Computed values

1. rhombohedral V$_{3}$Mo$_{3}$Ge$_{2}$ [No. 155]: AM05 conventional cell volume (hexagonal axes) 333.6 Å³, number of atoms in the cell 24
2. BaVCrO4 [Pmmn]: PBE+U unit cell volume (28 atoms) 398.4 Å³
3. trigonal MgSiN$_{2}$ [No. 156]: GGA-PBE unit-cell volume (4 atoms) 44.34 Å³
4. tetragonal LiLa$_{2}$CuO$_{2}$Te$_{2}$ [No. 115]: MACE-MPA-0 (machine-learned potential) unit cell volume 167.1 Å³, number of formula units Z 1
5. tetragonal PdPtGa$_{4}$ [No. 123]: r²SCAN cell volume 104.1 Å³, number of formula units Z 1
6. orthorhombic Mg$_{2}$Au$_{2}$Ga [No. 71]: BLYP (remark: doubtful: it relaxed to a cell whose proportions differ from the given one's by over 8%) conventional cell volume (10 atoms) 206.4 Å³, volume per atom 20.64 Å³
7. orthorhombic Fe$_{2}$RuPd [No. 47]: GGA-PBE volume of the unit cell (Z = 1) 52.78 Å³
8. cubic HfFeRhSn [No. 216]: r²SCAN volume of the unit cell (16 atoms) 259.2 Å³
9. Al4P2AsSb [R3m]: GGA-PBEsol unit cell volume (hexagonal axes) 554.6 Å³, number of formula units Z 3
10. orthorhombic IrCo$_{5}$Pt$_{2}$ [No. 38]: r²SCAN volume of the conventional unit cell (16 atoms) 201.4 Å³, volume per atom 12.59 Å³
11. monoclinic MgBe$_{2}$Se$_{3}$ [No. 9]: PET-OMat-S (machine-learned potential) unit cell volume (24 atoms) 485.0 Å³
12. tetragonal YPd$_{2}$Si$_{2}$ [No. 139]: GGA-PBE unit cell volume (Z = 2) 172.7 Å³
13. orthorhombic Sn$_{2}$Te$_{3}$ [No. 62]: HSE06+D3 unit cell volume 594.0 Å³, number of formula units Z 4
14. monoclinic ZrSnSi$_{2}$O$_{8}$ [No. 6]: SevenNet-l3i5 (machine-learned potential) unit-cell volume (12 atoms) 211.1 Å³
15. monoclinic RbKO$_{2}$ [No. 15]: MACE-MPA-0 (machine-learned potential) cell volume 349.4 Å³, number of formula units Z 4, volume per atom 21.84 Å³
16. A15 W: r²SCAN unit cell volume (8 atoms) 129.1 Å³